Simulation summary

1. Pt$_{5}$Bi$_{2}$ [C2/c]: r2SCAN meta-GGA 5d-projected electron count per Pt site in the occupied bands 9.0, E$_{F}$-referenced center of mass of the occupied Pt 5d partial DOS -3.13 eV, 6s-projected electron count per Bi site in the occupied bands 1.8, E$_{F}$-referenced center of mass of the occupied Bi 6s partial DOS -11.27 eV, 6p-projected electron count per Bi site in the occupied bands 3.0, E$_{F}$-referenced center of mass of the occupied Bi 6p partial DOS -4.09 eV
2. Hg3S2ICl [C2/m]: r²SCAN+rVV10 3p-projected electron count per Cl site in the occupied bands 5.7, mean energy of the filled chlorine 3p states measured from the valence band edge -1.86 eV
3. Hf$_{2}$IrGe [P2$_{1}$/m]: r2SCAN meta-GGA 4p-projected electron count per Ge site in the occupied bands 3.2, E$_{F}$-referenced center of mass of the occupied Ge 4p partial DOS -3.39 eV
4. MoNiIr$_{2}$ [Pmmn]: r2SCAN meta-GGA 4d-projected electron count per Mo site in the occupied bands 5.2, E$_{F}$-referenced center of mass of the occupied Mo 4d partial DOS -3.54 eV, 3d-projected electron count per Ni site in the occupied bands 8.8, E$_{F}$-referenced center of mass of the occupied Ni 3d partial DOS -2.13 eV, 5d-projected electron count per Ir site in the occupied bands 7.9, E$_{F}$-referenced center of mass of the occupied Ir 5d partial DOS -3.72 eV
5. C13H18O6 [C2]: r²SCAN+rVV10 2p-projected electron count per C site in the occupied bands 2.7, mean energy of the filled carbon 2p states measured from the valence band edge -5.30 eV, 1s-projected electron count per H site in the occupied bands 0.7, mean energy of the filled hydrogen 1s states measured from the valence band edge -5.26 eV, 2p-projected electron count per O site in the occupied bands 4.3, mean energy of the filled oxygen 2p states measured from the valence band edge -4.12 eV
6. MgMnUO$_{6}$ [P4$_{2}$nm]: r²SCAN+U 3d-projected electron count per Mn site in the occupied bands 4.7, mean energy of the filled manganese 3d states measured from the valence band edge -3.97 eV, 6d-projected electron count per U site in the occupied bands 1.6, mean energy of the filled uranium 6d states measured from the valence band edge -3.72 eV, 5f-projected electron count per U site in the occupied bands 2.4, mean energy of the filled uranium 5f states measured from the valence band edge -2.07 eV
7. ZrCoZn$_{2}$ [Pmmn]: r2SCAN meta-GGA 4d-projected electron count per Zr site in the occupied bands 3.4, E$_{F}$-referenced center of mass of the occupied Zr 4d partial DOS -1.93 eV, 3d-projected electron count per Co site in the occupied bands 7.9, E$_{F}$-referenced center of mass of the occupied Co 3d partial DOS -1.94 eV, 3d-projected electron count per Zn site in the occupied bands 9.9, E$_{F}$-referenced center of mass of the occupied Zn 3d partial DOS -7.43 eV
8. Cs$_{2}$SiF$_{6}$ [Fm-3m]: r2SCAN meta-GGA 5p-projected electron count per Cs site in the occupied bands 6.0, mean energy of the filled cesium 5p states measured from the valence band edge -4.03 eV, 3p-projected electron count per Si site in the occupied bands 0.6, mean energy of the filled silicon 3p states measured from the valence band edge -3.73 eV, 2p-projected electron count per F site in the occupied bands 5.7, mean energy of the filled fluorine 2p states measured from the valence band edge -1.56 eV
9. Sc$_{6}$NiBi$_{2}$ [P-62m]: r2SCAN meta-GGA 3d-projected electron count per Sc site in the occupied bands 1.9, E$_{F}$-referenced center of mass of the occupied Sc 3d partial DOS -1.55 eV, 3d-projected electron count per Ni site in the occupied bands 8.8, E$_{F}$-referenced center of mass of the occupied Ni 3d partial DOS -2.23 eV, 6s-projected electron count per Bi site in the occupied bands 1.7, E$_{F}$-referenced center of mass of the occupied Bi 6s partial DOS -11.68 eV
10. C$_{20}$H$_{32}$CdN$_{4}$O$_{6}$S$_{2}$ [P-1]: r²SCAN+rVV10 2p-projected electron count per C site in the occupied bands 2.9, mean energy of the filled carbon 2p states measured from the valence band edge -4.96 eV, 2p-projected electron count per O site in the occupied bands 4.9, mean energy of the filled oxygen 2p states measured from the valence band edge -3.21 eV, 3p-projected electron count per S site in the occupied bands 1.5, mean energy of the filled sulfur 3p states measured from the valence band edge -6.85 eV
11. ScZr$_{2}$In [P4/mmm]: r2SCAN meta-GGA 3d-projected electron count per Sc site in the occupied bands 1.8, E$_{F}$-referenced center of mass of the occupied Sc 3d partial DOS -1.24 eV, 4d-projected electron count per Zr site in the occupied bands 3.2, E$_{F}$-referenced center of mass of the occupied Zr 4d partial DOS -1.28 eV, 5s-projected electron count per In site in the occupied bands 1.2, E$_{F}$-referenced center of mass of the occupied In 5s partial DOS -6.15 eV
12. Dy$_{2}$O$_{2}$(CN$_{2}$) [P-3m1]: r2SCAN meta-GGA 2p-projected electron count per N site in the occupied bands 3.9, mean energy of the filled nitrogen 2p states measured from the valence band edge -2.93 eV